First-principles data

crystal & symmetry & theory & remark & ΔEf [eV per atom] & measured \\
\hline
Cs2 Ga1 H4 I1 & #121 & r2SCAN & - & -0.62 & - \\
Au12 Br4 S3 & #42 & r2SCAN+rVV10 & - & -0.03 & - \\
Al2 Be1 Cd1 Zr2 & #63 & PBE & - & -0.29 & - \\
Ge2 Hf3 Ir3 Sb1 & #189 & r2SCAN & - & -0.77 & - \\
As2 Ge2 Li4 Sr3 & #71 & r2SCAN+rVV10 & - & -0.87 & - \\
I8 La9 Mn2 & #164 & r2SCAN & - & -1.06 & - \\
H1 Hf4 Sb2 & #139 & r2SCAN & - & -0.49 & - \\
fergusonite GdNbO₄ & - & r2SCAN & - & -3.41 & - \\
Ag1 S2 Sc1 & #166 & r2SCAN & - & -1.40 & - \\
B3 Be1 Li7 N6 & #5 & r2SCAN+rVV10 & - & -0.96 & - \\
Al1 Co1 O6 Y2 & #11 & PBE & - & -2.78 & - \\
Ac1 Bi1 Fe2 O6 & #8 & r2SCAN+rVV10 & - & -2.19 & - \\
C1 Mn1 Mo1 N1 & #187 & PBE & doubtful: it includes the strain energy of another functional's geometry & -0.16 & - \\
LaAl2Ge2 & R-3m & PBE & - & -0.44 & - \\
N2 W1 Zn1 & #186 & HSE06 & - & -0.32 & - \\
Mn2 P2 Sr1 & #164 & PBE & - & -0.68 & - \\
Ge3 Na2 O7 & #36 & r2SCAN+rVV10 & - & -1.87 & - \\
F3 O1 Sb1 & #2 & rev-vdW-DF2 & - & -1.96 & - \\
Ca1 Ce1 Hg2 & #225 & r2SCAN & - & -0.55 & - \\
Cu1 O2 Pt1 & #53 & PBE & - & -0.49 & - \\
K2 Pt1 Se2 & #71 & r2SCAN & - & -1.08 & - \\
YCu2Ag3 & P6/mmm & r2SCAN & - & -0.07 & - \\
Nb1 O1 & #221 & r2SCAN & - & -2.22 & formation enthalpy = -405.8 kJ/mol (298 K) \\
Cd1 Cs2 O2 & #60 & r2SCAN+rVV10 & - & -1.30 & - \\